cubic InCuAuHf (F-43m) by PBEsol → elastic constant C44 65.29 GPa, Poisson's ratio (Hill average) 0.385, longitudinal speed of sound in a polycrystal 3.796 km/s, transverse speed of sound in a polycrystal 1.644 km/s, elastic Debye temperature 213.4 K
hexagonal BiIn2Pd6Sb (P-6m2) by MACE-MPA-0 (machine-learned potential) → elastic constant C44 17.18 GPa, Poisson's ratio (Hill average) 0.431
tetragonal AlGa2P2As (I-4m2) by PET-OMat-S (machine-learned potential) → elastic constant C44 57.49 GPa, Poisson's ratio (Hill average) 0.243, Vickers hardness (empirical estimate) 6.755 GPa, longitudinal speed of sound in a polycrystal 5.847 km/s, transverse speed of sound in a polycrystal 3.407 km/s, elastic Debye temperature 402.9 K
tetragonal In3CuSr (I4mm) by PET-MAD-S 1.6 (machine-learned potential) → elastic constant C44 32.70 GPa, Poisson's ratio (Hill average) 0.277, longitudinal speed of sound in a polycrystal 3.682 km/s, transverse speed of sound in a polycrystal 2.044 km/s, elastic Debye temperature 232.5 K
hexagonal Al3Li2Sr (P6/mmm) by PET-MAD-S 1.6 (machine-learned potential) → elastic constant C44 37.90 GPa, Poisson's ratio (Hill average) 0.177, longitudinal speed of sound in a polycrystal 5.895 km/s, transverse speed of sound in a polycrystal 3.694 km/s, elastic Debye temperature 440.7 K
Sr4N2HBr (R-3m) by PET-OMAD-S+D3(BJ) (machine-learned potential) → elastic constant C44 28.70 GPa, Poisson's ratio (Hill average) 0.218, longitudinal speed of sound in a polycrystal 4.347 km/s, transverse speed of sound in a polycrystal 2.610 km/s, elastic Debye temperature 314.0 K
tetragonal RuMoNb2 (P4/mmm) by PET-OMAD-S (machine-learned potential) → elastic constant C44 70.40 GPa, Poisson's ratio (Hill average) 0.326, longitudinal speed of sound in a polycrystal 5.819 km/s, transverse speed of sound in a polycrystal 2.959 km/s, elastic Debye temperature 393.1 K